DFT results

compound & space group & system & theory & energy above hull after full Na removal [meV per atom] \\
\hline
NaMnB$_{2}$O$_{5}$ & C2/c & element: Na & r2SCAN+U & 83 \\
Na8Sr3MgNi4F24 & P1 & element: Na & r²SCAN & 70 \\